Simulation summary

Compound & Symmetry & Theory & Result \\
\hline
C$_{6}$H$_{6}$CuN$_{8}$O$_{4}$ & P2$_{1}$/c & r2SCAN+rVV10 & electrons per atom (filled shells, Cu 3d) 9.3; band centre from the valence band top (filled shells, Cu 3d) -2.15 eV; electrons per atom (filled shells, C 2p) 2.3; band centre from the valence band top (filled shells, C 2p) -6.17 eV; electrons per atom (filled shells, O 2p) 4.7; band centre from the valence band top (filled shells, O 2p) -3.46 eV \\
AgMo$_{2}$SbO$_{8}$ & I-4 & DFT-r2SCAN & electrons per atom (filled shells, Ag 4d) 9.9; band centre from the valence band top (filled shells, Ag 4d) -0.86 eV; electrons per atom (filled shells, Mo 4d) 3.4; band centre from the valence band top (filled shells, Mo 4d) -4.90 eV; electrons per atom (filled shells, Sb 5s) 1.8; band centre from the valence band top (filled shells, Sb 5s) -6.49 eV \\
C$_{24}$H$_{16}$CuF$_{6}$O$_{4}$ & P-1 & r2SCAN+rVV10 & electrons per atom (filled shells, O 2p) 4.7; band centre from the valence band top (filled shells, O 2p) -4.54 eV; electrons per atom (filled shells, F 2p) 5.1; band centre from the valence band top (filled shells, F 2p) -6.76 eV \\
Cs$_{2}$KSb & P6$_{3}$/mmc & r2SCAN+rVV10 & electrons per atom (filled shells, Cs 5p) 6.0; band centre from the valence band top (filled shells, Cs 5p) -9.84 eV; electrons per atom (filled shells, K 3p) 6.0; band centre from the valence band top (filled shells, K 3p) -14.91 eV; electrons per atom (filled shells, Sb 5s) 1.8; band centre from the valence band top (filled shells, Sb 5s) -7.19 eV \\
C15H10F6S2 & P-1 & r2SCAN+rVV10 & electrons per atom (filled shells, C 2p) 2.6; band centre from the valence band top (filled shells, C 2p) -5.12 eV; electrons per atom (filled shells, H 1s) 0.6; band centre from the valence band top (filled shells, H 1s) -5.36 eV; electrons per atom (filled shells, S 3p) 3.7; band centre from the valence band top (filled shells, S 3p) -3.27 eV \\
Li4UF8 & Pnma & r2SCAN+U & electrons per atom (filled shells, U 6d) 1.2; band centre from the valence band top (filled shells, U 6d) -5.75 eV; electrons per atom (filled shells, U 5f) 2.6; band centre from the valence band top (filled shells, U 5f) -1.08 eV; electrons per atom (filled shells, F 2p) 5.6; band centre from the valence band top (filled shells, F 2p) -4.64 eV \\
C5H9Cl5MoNO2 & P21 & r2SCAN+rVV10 & electrons per atom (filled shells, C 2p) 2.7; band centre from the valence band top (filled shells, C 2p) -5.70 eV; electrons per atom (filled shells, O 2p) 4.4; band centre from the valence band top (filled shells, O 2p) -4.78 eV; electrons per atom (filled shells, Cl 3p) 5.4; band centre from the valence band top (filled shells, Cl 3p) -2.78 eV \\
Zr$_{4}$ZnGa & I422 & DFT-r2SCAN & electrons per atom (filled shells, Ga 4p) 2.8; band centre from the Fermi level (filled shells, Ga 4p) -2.33 eV \\
Ag$_{3}$TaTe$_{2}$Se$_{2}$ & Cmm2 & r2SCAN+rVV10 & electrons per atom (filled shells, Te 5p) 4.5; band centre from the valence band top (filled shells, Te 5p) -2.62 eV; electrons per atom (filled shells, Se 4p) 4.6; band centre from the valence band top (filled shells, Se 4p) -3.23 eV \\
Zr$_{2}$Ru$_{3}$Bi$_{2}$ & R3m & DFT-r2SCAN & electrons per atom (filled shells, Zr 4d) 3.0; band centre from the valence band top (filled shells, Zr 4d) -2.71 eV; electrons per atom (filled shells, Ru 4d) 7.5; band centre from the valence band top (filled shells, Ru 4d) -2.47 eV; electrons per atom (filled shells, Bi 6s) 1.6; band centre from the valence band top (filled shells, Bi 6s) -12.20 eV \\
CePd2Ge2 & I4/mmm & DFT-r2SCAN & electrons per atom (filled shells, Ge 4s) 1.3; band centre from the Fermi level (filled shells, Ge 4s) -9.05 eV; electrons per atom (filled shells, Ge 4p) 2.8; band centre from the Fermi level (filled shells, Ge 4p) -3.18 eV \\
Ba$_{2}$GdPaO$_{6}$ & Fm-3m & DFT-r2SCAN & electrons per atom (filled shells, Pa 6d) 1.7; band centre from the valence band top (filled shells, Pa 6d) -3.07 eV; electrons per atom (filled shells, Pa 5f) 1.6; band centre from the valence band top (filled shells, Pa 5f) -1.83 eV; electrons per atom (filled shells, O 2p) 4.9; band centre from the valence band top (filled shells, O 2p) -2.00 eV \\
KHg$_{2}$MnCl$_{8}$ & P-1 & r2SCAN+U+rVV10 & electrons per atom (filled shells, Cl 3p) 5.5; band centre from the valence band top (filled shells, Cl 3p) -1.82 eV \\
K$_{14}$In$_{4}$O$_{13}$ & P2$_{1}$/c & DFT-r2SCAN & electrons per atom (filled shells, O 2p) 5.2; band centre from the valence band top (filled shells, O 2p) -0.76 eV \\
MgNb2O6 & Pbcn & DFT-r2SCAN & electrons per atom (filled shells, Nb 4d) 2.5; band centre from the valence band top (filled shells, Nb 4d) -3.38 eV; electrons per atom (filled shells, O 2p) 4.9; band centre from the valence band top (filled shells, O 2p) -2.08 eV \\
C$_{2}$H$_{10}$Li$_{2}$N$_{2}$O$_{8}$S$_{2}$ & C2/c & r2SCAN+rVV10 & electrons per atom (filled shells, H 1s) 0.6; band centre from the valence band top (filled shells, H 1s) -5.82 eV; electrons per atom (filled shells, S 3p) 1.2; band centre from the valence band top (filled shells, S 3p) -5.76 eV \\
Hf2V3Ru & P63/mmc & DFT-r2SCAN & electrons per atom (filled shells, Hf 5d) 3.1; band centre from the Fermi level (filled shells, Hf 5d) -1.56 eV; electrons per atom (filled shells, V 3d) 3.9; band centre from the Fermi level (filled shells, V 3d) -1.36 eV; electrons per atom (filled shells, Ru 4d) 7.3; band centre from the Fermi level (filled shells, Ru 4d) -2.90 eV \\
La$_{8}$IrIn$_{3}$ & P6$_{3}$mc & DFT-r2SCAN & electrons per atom (filled shells, La 5d) 2.2; band centre from the Fermi level (filled shells, La 5d) -1.58 eV; electrons per atom (filled shells, La 4f) 0.1; band centre from the Fermi level (filled shells, La 4f) -1.31 eV; electrons per atom (filled shells, Ir 5d) 7.8; band centre from the Fermi level (filled shells, Ir 5d) -2.91 eV \\
Rb$_{3}$Y$_{3}$NpO$_{8}$ & R-3m & r2SCAN+U & electrons per atom (filled shells, Rb 4p) 5.9; band centre from the valence band top (filled shells, Rb 4p) -11.68 eV; electrons per atom (filled shells, Y 4d) 1.2; band centre from the valence band top (filled shells, Y 4d) -3.49 eV; electrons per atom (filled shells, Np 6d) 1.5; band centre from the valence band top (filled shells, Np 6d) -3.92 eV \\
FeCO$_{3}$ & C2/c & r2SCAN+U & electrons per atom (filled shells, Fe 3d) 6.2; band centre from the valence band top (filled shells, Fe 3d) -3.25 eV; electrons per atom (filled shells, C 2p) 1.4; band centre from the valence band top (filled shells, C 2p) -7.86 eV; electrons per atom (filled shells, O 2p) 4.9; band centre from the valence band top (filled shells, O 2p) -5.05 eV \\
La$_{2}$Pt$_{4}$AuGe$_{3}$ & P-4m2 & DFT-r2SCAN & electrons per atom (filled shells, La 5d) 2.0; band centre from the Fermi level (filled shells, La 5d) -2.91 eV; electrons per atom (filled shells, La 4f) 0.2; band centre from the Fermi level (filled shells, La 4f) -2.19 eV; electrons per atom (filled shells, Pt 5d) 9.0; band centre from the Fermi level (filled shells, Pt 5d) -3.64 eV \\
CdSb2F12 & P-1 & r2SCAN+rVV10 & electrons per atom (filled shells, Cd 4d) 10; band centre from the valence band top (filled shells, Cd 4d) -4.40 eV; electrons per atom (filled shells, Sb 5s) 0.6; band centre from the valence band top (filled shells, Sb 5s) -6.80 eV; electrons per atom (filled shells, Sb 5p) 0.8; band centre from the valence band top (filled shells, Sb 5p) -3.36 eV \\
LaIrIn & P-62m & DFT-r2SCAN & electrons per atom (filled shells, In 5s) 1.1; band centre from the Fermi level (filled shells, In 5s) -5.79 eV; electrons per atom (filled shells, In 5p) 2.0; band centre from the Fermi level (filled shells, In 5p) -2.82 eV \\
Na$_{2}$Mn(SO$_{4}$)$_{2}$ & C2/c & r2SCAN+U & electrons per atom (filled shells, Mn 3d) 5.1; band centre from the valence band top (filled shells, Mn 3d) -1.91 eV; electrons per atom (filled shells, S 3p) 1.2; band centre from the valence band top (filled shells, S 3p) -6.99 eV; electrons per atom (filled shells, O 2p) 5.0; band centre from the valence band top (filled shells, O 2p) -3.71 eV \\